Compound, Space group, Theory, Result
lead magnesium tin telluride PbMgSn2Te4, #65, DFT (PBEsol), unit cell volume 485.5 Å³; number of atoms in the cell 16
Pd-In-Sn compound Pd4In3Sn3, #13, hybrid DFT (HSE06), unit cell volume (20 atoms) 410.5 Å³
L12 Pt3Ag, -, HISS, unit cell volume (4 atoms) 61.65 Å³
GaAlNP, #156, DFT (PBE), unit cell volume 62.88 Å³; number of atoms in the cell 4
Nb-Mo-Ru compound Nb2MoRu, #225, SOGGA11, unit cell volume (16 atoms) 256.7 Å³; volume per atom 16.04 Å³
GaAl3N3As, #156, HSE12s, unit cell volume 103.8 Å³; number of atoms in the cell 8; volume per atom 12.98 Å³
barium lanthanum titanium oxide BaLa4Ti4O15, #165, DFT (r2SCAN), unit cell volume (48 atoms) 595.7 Å³; volume per atom 12.41 Å³
vanadium hafnium oxide V2Hf2O7, #12, DFT (r2SCAN), unit cell volume 290.6 Å³; number of atoms in the cell 22